Simulation summary

Crystal	Space group	experimental value	Theory	Remark	Result
W2SeS3	Pm, #6	-	HSE06	-	electronic permittivity 10.6; refractive index 3.25; birefringence 1.295; reflectance below the gap 0.281; electronic polarisability 20.5 Å³ per formula unit
CaSr2BN3	P4/mmm, #123	-	r2SCAN	-	electronic permittivity 5.04; refractive index 2.25; birefringence 0.450; reflectance below the gap 0.147; electronic polarisability 15.9 Å³ per formula unit; highest polar longitudinal frequency 1753 cm-1
Ti2OF5	P3221, #154	-	HSE06	-	electronic permittivity 4.14; refractive index 2.03; birefringence 0.408; reflectance below the gap 0.116; electronic polarisability 13.7 Å³ per formula unit
YSeO3F	P21/c, #14	-	r2SCAN	-	electronic permittivity 3.39; ionic permittivity 7.11; refractive index 1.84; birefringence 0.154; reflectance below the gap 0.088; electronic polarisability 8.56 Å³ per formula unit
Ca5SrSe6	C2/m, #12	-	r²SCAN and r²SCAN+rVV10	-	electronic permittivity 5.05; ionic permittivity 5.79; refractive index 2.25; birefringence 0.000; reflectance below the gap 0.147; electronic polarisability 43.7 Å³ per formula unit
RhGaS3	Pnma, #62	-	r2SCAN	-	electronic permittivity 7.73; ionic permittivity 1.90; refractive index 2.78; birefringence 0.537; reflectance below the gap 0.222; electronic polarisability 17.3 Å³ per formula unit
thorium titanate	C2/c, #15	-	r2SCAN	-	electronic permittivity 5.24; ionic permittivity 28.9; refractive index 2.29; birefringence 0.219; reflectance below the gap 0.154; electronic polarisability 15.3 Å³ per formula unit
CrPSe3S	C2/m, #12	-	HSE06	-	electronic permittivity 7.36; refractive index 2.71; birefringence 0.731; reflectance below the gap 0.213; electronic polarisability 22.3 Å³ per formula unit
CuAuS	Cmcm	-	r2SCAN	-	electronic permittivity 10.0; ionic permittivity 2.67; refractive index 3.16; birefringence 0.927; reflectance below the gap 0.270; electronic polarisability 11.1 Å³ per formula unit
CdHgAsBr	Pmma, #51	-	HSE06	-	electronic permittivity 5.95; refractive index 2.44; birefringence 0.167; reflectance below the gap 0.175; electronic polarisability 18.1 Å³ per formula unit
AlZnBaF7	P21/c, #14	-	r2SCAN	-	electronic permittivity 2.28; ionic permittivity 6.20; refractive index 1.51; birefringence 0.020; reflectance below the gap 0.041; electronic polarisability 9.02 Å³ per formula unit
VHfO4	C2/m, #12	-	HSE06	-	electronic permittivity 4.18; refractive index 2.04; birefringence 0.100; reflectance below the gap 0.118; electronic polarisability 9.57 Å³ per formula unit
BaSr4S5	Immm	-	r²SCAN and r²SCAN+rVV10	-	electronic permittivity 4.33; ionic permittivity 6.64; refractive index 2.08; birefringence 0.002; reflectance below the gap 0.123; electronic polarisability 35.6 Å³ per formula unit
Cu3K2Ge5O14	P-1, #2	-	HSE06, on the structure from r²SCAN+U	-	electronic permittivity 3.09
vanadium(III) phosphate	Pnma, #62	-	r²SCAN+U and HSE06	-	electronic permittivity 3.28; ionic permittivity 4.45; refractive index 1.81; birefringence 0.106; reflectance below the gap 0.083; electronic polarisability 7.22 Å³ per formula unit
NaMgCl3	R-3	NaMgCl3 (phase not stated): refractive index = 1.586 (at 589 nm, least principal value)	r2SCAN	-	electronic permittivity 2.58; ionic permittivity 3.35; refractive index 1.61; birefringence 0.015; reflectance below the gap 0.054; electronic polarisability 9.39 Å³ per formula unit
AlGaMgS4	I-4, #82	-	r2SCAN	-	electronic permittivity 4.51; ionic permittivity 2.75; refractive index 2.12; birefringence 0.035; reflectance below the gap 0.129; electronic polarisability 20.0 Å³ per formula unit
BaRhTeO6	P312	-	r²SCAN and HSE06	-	electronic permittivity 4.02; ionic permittivity 6.44; refractive index 2.00; birefringence 0.348; reflectance below the gap 0.112; electronic polarisability 16.5 Å³ per formula unit
Cu2SrF8	I422, #97	-	HSE06	-	electronic permittivity 2.33; refractive index 1.53; birefringence 0.075; reflectance below the gap 0.043; electronic polarisability 11.8 Å³ per formula unit
SnPd2O6	C2/m, #12	-	HSE06	-	electronic permittivity 6.57; refractive index 2.56; birefringence 1.134; reflectance below the gap 0.192; electronic polarisability 16.4 Å³ per formula unit
strontium zinc oxysulfide	Cmc21, #36	-	HSE06	-	electronic permittivity 4.05; refractive index 2.01; birefringence 0.144; reflectance below the gap 0.113; electronic polarisability 9.38 Å³ per formula unit
YCa2SbO6	Pc, #7	-	HSE06	-	electronic permittivity 3.52; refractive index 1.88; birefringence 0.032; reflectance below the gap 0.093; electronic polarisability 14.2 Å³ per formula unit
BaSrC2O6	C2/c, #15	-	HSE06	-	electronic permittivity 2.57; refractive index 1.60; birefringence 0.157; reflectance below the gap 0.054; electronic polarisability 11.9 Å³ per formula unit
TaZrMnO6	P42nm, #102	-	r²SCAN+U and HSE06	has imaginary modes	electronic permittivity 4.83; refractive index 2.20; birefringence 0.238; reflectance below the gap 0.140; electronic polarisability 14.2 Å³ per formula unit; highest polar longitudinal frequency 795 cm-1
Cu2CaSiSe4	I-42m, #121	-	HSE06	-	electronic permittivity 6.23; refractive index 2.50; birefringence 0.045; reflectance below the gap 0.183; electronic polarisability 28.0 Å³ per formula unit
Bi2Pb3Te6	C2/m, #12	-	r2SCAN	-	electronic permittivity 26.62
AlIn4AgSe8	P-42m, #111	-	HSE06	-	electronic permittivity 6.54; refractive index 2.56; birefringence 0.020; reflectance below the gap 0.192; electronic polarisability 60.0 Å³ per formula unit
NH4CdBr3	Pnma, #62	-	HSE06	-	electronic permittivity 3.41; refractive index 1.85; birefringence 0.081; reflectance below the gap 0.088; electronic polarisability 16.1 Å³ per formula unit
Al4BaS7	Pmn21, #31	-	HSE06	-	electronic permittivity 4.47; refractive index 2.11; birefringence 0.004; reflectance below the gap 0.128; electronic polarisability 35.4 Å³ per formula unit
Dy2Co(SO4)2(TeO3)2	P-1	-	HSE06	-	electronic permittivity 3.19; refractive index 1.78; birefringence 0.101; reflectance below the gap 0.079; electronic polarisability 28.7 Å³ per formula unit
Cr3RbS5	C2/m, #12	-	HSE06	-	electronic permittivity 7.21; refractive index 2.68; birefringence 0.367; reflectance below the gap 0.209; electronic polarisability 28.4 Å³ per formula unit
ZrBa2Se4	I4/mmm, #139	-	r²SCAN and r²SCAN+rVV10	-	electronic permittivity 7.63; ionic permittivity 41.5; refractive index 2.76; birefringence 0.218; reflectance below the gap 0.219; electronic polarisability 35.9 Å³ per formula unit